Calculated properties

Calculations on IrY6Br10 (P-1) with r2SCAN+rVV10 yield a density of states effective mass for electrons of 5.6 mₑ, an electron effective density of states (Nc) at 300 K of 3.3e+20 cm⁻³, an energy of the next same-spin conduction band above the lowest conduction band of 0.79 eV, a ΔE from CBM to opposite-spin CBM of 0.81 eV, a hole effective mass of 1.4 mₑ and a hole DOS effective mass of 1.7 mₑ.
With r2SCAN+rVV10, we obtain for BaAu2Te2 (Pnma) a density of states effective mass for electrons of 0.22 mₑ, an electron effective density of states (Nc) at 300 K of 2.6e+18 cm⁻³, an energy separation between the two lowest conduction bands of 0.09 eV, a hole effective mass of 0.52 mₑ, a hole DOS effective mass of 0.91 mₑ and a valence-band effective DOS at 300 K of 2.2e+19 cm⁻³.
With r2SCAN+rVV10, we obtain for AuSb2Xe2F12 (P-1) a density of states effective mass for electrons of 15 mₑ, an electron effective density of states (Nc) at 300 K of 1.5e+21 cm⁻³, an energy of the next same-spin conduction band above the lowest conduction band of 2.51 eV, a hole effective mass of 24 mₑ, a hole DOS effective mass of 14 mₑ and a valence-band effective DOS at 300 K of 1.4e+21 cm⁻³.
With r2SCAN, we obtain for Cs2SF6 (P-3m1) a density of states effective mass for electrons of 1.7 mₑ, an electron effective density of states (Nc) at 300 K of 5.5e+19 cm⁻³, an energy separation between the two lowest conduction bands of 0.53 eV, a hole effective mass of 14 mₑ, a hole DOS effective mass of 21 mₑ and a valence-band effective DOS at 300 K of 2.4e+21 cm⁻³.
With r2SCAN, we obtain for K3Mg2PdF9 (P-3m1) a density of states effective mass for electrons of 14 mₑ, an electron effective density of states (Nc) at 300 K of 1.4e+21 cm⁻³, an energy of the next same-spin conduction band above the lowest conduction band of 0.01 eV, a hole effective mass of 7.4 mₑ, a hole DOS effective mass of 9.1 mₑ and a valence-band effective DOS at 300 K of 6.9e+20 cm⁻³.
With r2SCAN+U, we obtain for U3O7F (Amm2) a density of states effective mass for electrons of 9.0 mₑ, an electron effective density of states (Nc) at 300 K of 6.8e+20 cm⁻³, an energy of the next same-spin conduction band above the lowest conduction band of 0.01 eV, a hole DOS effective mass of 28 mₑ, a valence-band effective DOS at 300 K of 3.8e+21 cm⁻³ and an energy separation to the next valence band of the same spin of 0.13 eV.
With r2SCAN, we obtain for BaH(OH) (P4/nmm) a density of states effective mass for electrons of 0.53 mₑ, an electron effective density of states (Nc) at 300 K of 9.7e+18 cm⁻³, an energy separation between the two lowest conduction bands of 0.79 eV, a hole effective mass of 5.8 mₑ, a hole DOS effective mass of 7.1 mₑ and a valence-band effective DOS at 300 K of 4.8e+20 cm⁻³.
Calculations on ZrPbO3 (Pba2) with r2SCAN yield a density of states effective mass for electrons of 0.68 mₑ, an electron effective density of states (Nc) at 300 K of 1.4e+19 cm⁻³, an energy separation between the two lowest conduction bands of 0.00 eV, a hole effective mass of 0.84 mₑ, a hole DOS effective mass of 1.7 mₑ and a valence-band effective DOS at 300 K of 5.5e+19 cm⁻³.
Calculations on PbBa5S6 (C2/m) with r2SCAN+rVV10 yield a density of states effective mass for electrons of 1.1 mₑ, an electron effective density of states (Nc) at 300 K of 3e+19 cm⁻³, an energy separation between the two lowest conduction bands of 0.52 eV, a hole effective mass of 3.1 mₑ, a hole DOS effective mass of 9.0 mₑ and a valence-band effective DOS at 300 K of 6.7e+20 cm⁻³.
With r2SCAN+rVV10, we obtain for C10H8ClMnN3O2 (P-1) a density of states effective mass for electrons of 4.0 mₑ, an electron effective density of states (Nc) at 300 K of 2e+20 cm⁻³, an energy of the next same-spin conduction band above the lowest conduction band of 0.31 eV, a hole DOS effective mass of 18 mₑ, a valence-band effective DOS at 300 K of 1.9e+21 cm⁻³ and an energy separation to the next valence band of the same spin of 0.26 eV.
Calculations on NiSrLi2H8 (P-3m1) with r2SCAN yield a density of states effective mass for electrons of 1.0 mₑ, an electron effective density of states (Nc) at 300 K of 2.5e+19 cm⁻³, an energy separation between the two lowest conduction bands of 2.17 eV, a hole effective mass of 0.60 mₑ, a hole DOS effective mass of 0.60 mₑ and a valence-band effective DOS at 300 K of 1.2e+19 cm⁻³.
With r2SCAN+U+rVV10, we obtain for Rb3Na3CrBr8 (C2/m) a density of states effective mass for electrons of 4.7 mₑ, an electron effective density of states (Nc) at 300 K of 2.5e+20 cm⁻³, an energy of the next same-spin conduction band above the lowest conduction band of 1.76 eV, a ΔE from CBM to opposite-spin CBM of 1.62 eV, a hole effective mass of 8.8 mₑ and a hole DOS effective mass of 4.8 mₑ.
Calculations on CsMnInBr4 (P21/m) with r2SCAN+U+rVV10 yield a density of states effective mass for electrons of 2.1 mₑ, an electron effective density of states (Nc) at 300 K of 7.6e+19 cm⁻³, an energy of the next same-spin conduction band above the lowest conduction band of 0.18 eV, a hole effective mass of 1.1 mₑ, a hole DOS effective mass of 1.9 mₑ and a valence-band effective DOS at 300 K of 6.8e+19 cm⁻³.
Calculations on BeBiKF6 (P2_1/m) with r2SCAN yield a density of states effective mass for electrons of 3.3 mₑ, an electron effective density of states (Nc) at 300 K of 1.5e+20 cm⁻³, an energy separation between the two lowest conduction bands of 0.01 eV, a hole effective mass of 7.6 mₑ, a hole DOS effective mass of 8.6 mₑ and a valence-band effective DOS at 300 K of 6.3e+20 cm⁻³.
Calculations on NH4PO2F2 (Pnma) with r2SCAN+rVV10 yield a density of states effective mass for electrons of 0.55 mₑ, an electron effective density of states (Nc) at 300 K of 1e+19 cm⁻³, an energy separation between the two lowest conduction bands of 1.93 eV, a hole effective mass of 13 mₑ, a hole DOS effective mass of 14 mₑ and a valence-band effective DOS at 300 K of 1.3e+21 cm⁻³.
Calculations on YSmK2S4 (P2/m) with r2SCAN+rVV10 yield a density of states effective mass for electrons of 1.2 mₑ, an electron effective density of states (Nc) at 300 K of 3.4e+19 cm⁻³, an energy separation between the two lowest conduction bands of 0.01 eV, a hole effective mass of 0.89 mₑ, a hole DOS effective mass of 1.7 mₑ and a valence-band effective DOS at 300 K of 5.5e+19 cm⁻³.